Calculated properties

TiCoPtAl (F-43m) by r²SCAN -> unit cell volume 223.4 Å³, number of formula units Z 4
Ag3NiNbO5 (P-1) by r2SCAN+U -> unit cell volume 267.8 Å³, number of formula units Z 2, volume per atom 13.39 Å³
Y2Ga2AlN5 (Cm) by PET-OMAD-S (machine-learned potential) -> unit cell volume (Z = 2) 237.5 Å³
SrAg2Al2 (P4/nmm) by GGA-PBEsol -> unit cell volume (10 atoms) 213.7 Å³
ZnCd3S4 (P-43m) by GGA-PBEsol -> unit cell volume 186.3 Å³, number of atoms in the cell 8
Li2Ag (P6/mmm) by GGA-PBE -> unit cell volume (3 atoms) 49.30 Å³
WMo2 (Fmmm) by HSE06 -> unit cell volume 186.5 Å³, number of atoms in the cell 12
NbMo3Ir6Co6 (Imm2) by GGA-PBEsol -> unit cell volume (32 atoms) 416.0 Å³
Fe2Pt (I4/mmm) by r²SCAN -> unit cell volume (Z = 2) 79.38 Å³
Hf3TiPd2 (P4mm) by GGA-PBEsol -> unit cell volume 108.1 Å³, number of formula units Z 1
In3Na5O4 (Pmm2) by GGA-PBE -> unit cell volume (12 atoms) 225.4 Å³
Li2UO4 (Cmmm) by HSE06 -> unit cell volume 182.3 Å³, number of atoms in the cell 14